compound	symmetry	theory	remark	total spin moment [μB/formula unit]
Fe7Ge4	Cmcm	r2SCAN	the magnetic order is undecided	12.5
PtI2Br2	Cmmm	r²SCAN+rVV10	-	0.00
PbGeO4	Pbcn	r2SCAN	-	0.00
K4MgTi3S8	R-3m	r2SCAN	the magnetic order is undecided	2.00
Pt4Co4Ga	I4/mmm	PBEsol	-	7.91
Ge2Sb2Te3Se2	P-3m1	r²SCAN+D4	-	0.00
Mn2Co4NiSiB2	P4/mbm	r2SCAN	-	9.89
RbAlSb2	Pna21	r²SCAN+rVV10	-	0.00
GdCuSi	P-6m2	r2SCAN	-	7.40
Sr2CuFeO6	P4/mmm	r2SCAN	-	0.00
ThTcAl	Imm2	r²SCAN+rVV10	-	0.00
Na3VAs2	Ibam	PBE	-	0.00
Mg3TiO5	C2	r2SCAN	-	0.00
CaFe2O4-type strontium yttrium oxide	-	r²SCAN+rVV10	-	0.00
Ca3CuAg	P21/m	r2SCAN	-	0.00
LiHf2Te3	P63/mmc	r²SCAN+rVV10	-	0.00